Ca3PdGa2 (Pnma, #62) by DFT (r2SCAN) => (ρλ)_max (worst transport axis) 44.4 ×10⁻¹⁶ Ω m²
MgAg9Ga2 (P4/mmm, #123) by DFT (r2SCAN) => partial DOS of Ag 4d states at EF per eV and Ag atom 0.045, partial DOS of Ga 4s states at EF per eV and Ga atom 0.096, partial DOS of Ga 4p states at EF per eV and Ga atom 0.62
Al2BiAs (I-42d) by an optimally tuned hybrid with spin-orbit coupling => computed electronic band gap 1.20 eV
SrAg2Si2 (I4/mmm, #139) by DFT (r2SCAN) => elastic compliance sum S11 + S12 at 0 K 8.15 1/TPa, elastic compliance constant s13 at T = 0 K -3.20 1/TPa, elastic compliance constant s33 at T = 0 K 9.77 1/TPa
Y6C2AsS3 (C2/m) by DFT (r2SCAN) => absorption cross section per particle volume (C_abs/V) for a small sphere immersed in water, 400 to 700 nm 11 μm²/μm³, absorption cross section per particle volume (C_abs/V) for a small sphere immersed in water, 700 to 1350 nm 8.6 μm²/μm³
Rb2PaBr4Cl2 (C2/m, #12) by r²SCAN+rVV10 shifted to the HSE06 gap => refractive index in the long-wavelength limit 1.72, high-frequency dielectric constant 2.96, real part of the complex refractive index at 589 nm 1.75, Δn(λ → ∞) 0.032, Δn at 589 nm 0.036, reciprocal dispersive power 42
Cs2HgGeTe4 (Fddd, #70), temperature: 300 by Boltzmann equation in r²SCAN+rVV10 => mean phonon Γ/ω at room temperature (r2SCAN BTE) 8.20 %
Ti6GaSi (P-6m2, #187) by r²SCAN-L => density of states within about 0.4 eV of the Fermi energy 0.960 states/eV per atom
Sc4TaIr5 (P4/mmm) by DFT (r2SCAN) => bulk modulus of elasticity 183 GPa
CaZrNi2 (P4/mmm, #123) by DFT (r2SCAN) => absolute value of eQV_zz/h at the zirconium nucleus 32.1 MHz, frequency of the uppermost Zr NQR line 9.62 MHz, electric field gradient (EFG) Vzz at nickel nuclei -4.58 ×10²¹ V/m², EFG asymmetry (Ni) 0.00, absolute value of eQV_zz/h at the nickel nucleus 17.9 MHz, frequency of the uppermost Ni NQR line 8.97 MHz
LaVSe3 (Pnma, #62) by DFT (r2SCAN) => mh* along b 0.44 m_e, hole effective mass along the a axis 0.48 m_e, hole mass parallel to the c-axis 1.3 m_e
CaPdAuSn (F-43m, #216) by DFT (r2SCAN) => density of states at the Fermi level 0.38 per eV per atom